First-principles data

r²SCAN+U run on V3O7 (C2/c, monoclinic) finished: bulk elastic modulus = 83 GPa
r²SCAN+rVV10 run on C2Cl4N3P (Cmcm, orthorhombic), under an applied pressure of 1 GPa finished: hole effective mass mh* harmonically averaged over directions = 1.590 m_e
DFT (r2SCAN) run on KTaP2O6(P2O7) (P2_12_12_1, orthorhombic) finished: pressure derivative of the band gap = 85.1 meV/GPa, computed derivative of the band gap with respect to ln V = -2.50 eV, computed hydrostatic deformation potential of the lowest direct gap (dE/d ln V) = -2.50 eV, bulk modulus B = 29.4 GPa
PET-OMat-S (machine-learned potential) run on CoIn3Sb3 (Fmm2, orthorhombic) finished: volume = 24.3 Å^3/atom
HSE06 + spin-orbit coupling run on Sr7Sn(BO3)6 (R-3), electrons finished: thermopower at 600 K for a doping level of 1e+18 cm⁻³ = -521 μV/K, thermopower at 600 K for a doping level of 1e+19 cm⁻³ = -324 μV/K, thermopower at 600 K for a doping level of 1e+20 cm⁻³ = -145 μV/K, thermopower at 600 K for a doping level of 1e+21 cm⁻³ = -29 μV/K
DFT (r2SCAN) run on Rb2PdAsP (P2_1/m, monoclinic) (remark: doubtful) finished: low-frequency dielectric constant = 11.0
r²SCAN+rVV10 run on MgSO4·11H2O (P-1) finished: electron effective mass = 0.56 m_e
PBEsol with the coupling to phonons run on La4Mg (I4/m) finished: Sommerfeld constant γ = 34.95 mJ/(mol K²)
r²SCAN+rVV10 run on TmIn3(100)/cubic C(100) stack finished: shortest interatomic distance across the interface = 2.18 Å
r²SCAN+rVV10 run on Ga2TeSe2 (Cc, monoclinic) finished: average Bader volume per Ga atom = 15.7 Å3, average Bader volume per Te atom = 39.1 Å3, average Bader volume per Se atom = 31.3 Å3
r²SCAN + spin-orbit coupling run on FeNi6Au (P4/mmm) finished: orbital moment of Au for c-axis magnetisation = 0.038 μ_B, orbital magnetic moment of gold with spins along the a axis = 0.024 μ_B
rVV10 run on C14H10In2Cl4O4 (P-1) (remark: doubtful: it relaxed to a cell whose proportions differ from the given one's by over 8%) finished: electron effective mass = 2.46 m_e
DFT (r2SCAN) run on LaFeGa6 (P4/mmm, tetragonal) (remark: metallic, and in good metals electrons carry most of the heat) finished: B/G = 2.82, compressional wave velocity = 4.23 km s⁻¹, speed of sound (transverse waves) = 2.07 km s⁻¹, Debye sound velocity vD = 2.33 km s⁻¹, Debye temperature = 262 K, minimum lattice thermal conductivity = 0.67 W/m-K
HSEsol run on Lu3AlC (Pm-3m), on the lattice of Y3AlC finished: wavenumber of the lowest-lying optical phonon at the Brillouin zone centre (negative if imaginary) = 84.11 cm^-1
r²SCAN+rVV10 run on RaBaPt (F-43m) finished: ρ = 8.08 g/cm^3, ΔE vs. competing phases = 30 meV per atom, cohesive energy Ec = 3.94 eV/atom, electronic density of states at the Fermi level N(EF) = 0.57 per eV per atom
r²SCAN+rVV10 run on C18H10BrFNNiS10 (P1, triclinic) finished: elastic stiffness constant C45 = -2.8 GPa, elastic stiffness constant C46 = 3.8 GPa, elastic stiffness constant C56 = -4.6 GPa